According to r2SCAN, ordered Ge0.4375Si0.5625 (space group Pm) has an electron effective mass of 0.41 electron masses.
At the r2SCAN+rVV10 level, TlAuPSe2S (space group C2/m) shows an electron effective mass of 0.32 electron masses.
According to r2SCAN+rVV10, SnSi2Te6 (space group C2/c) has an electron effective mass of 0.33 electron masses.
At the r2SCAN level, Li4AsF (space group Cmc2_1) shows an electron effective mass of 0.54 electron masses.
According to mBJ, Be4SiC3N8 (space group C2) has an electron effective mass of 1.31 electron masses.
According to r2SCAN+U, Li3Ni2Fe2O8 (space group P-1) has an electron effective mass of 0.78 electron masses.
According to HISS, BaAs2P (space group C2/m) has an electron effective mass of 0.42 electron masses.
At the r2SCAN level, Tl2Ga2Sb2O7 (space group P-3m1) shows an electron effective mass of 0.61 electron masses.
According to r2SCAN+rVV10, C19H11NO2RuS (space group P-1) has an electron effective mass of 6.00 electron masses.
At the HSE06+D3(BJ) level, AsPO2F6 (space group P-1) shows an electron effective mass of 1.04 electron masses.
According to r2SCAN+rVV10, Tl2BiPuSe4 (space group P2/m) has an electron effective mass of 0.33 electron masses.
According to HSE06, CsRbNiH4 (space group I-4m2) (in the unit cell of CsRbPdH4) has an electron effective mass of 0.71 electron masses.
At the r2SCAN level, Ca4SnGeP4 (space group Cm) shows an electron effective mass of 0.32 electron masses.
According to SCAN+rVV10, C3H3BrN2O3 (space group P21/m) has an electron effective mass of 3.83 electron masses.
At the r2SCAN level, YMoN3 (space group Cmcm) shows an electron effective mass of 0.86 electron masses.
According to r2SCAN, BaGeO3 (barium metagermanate) (space group P-62m) has an electron effective mass of 0.43 electron masses.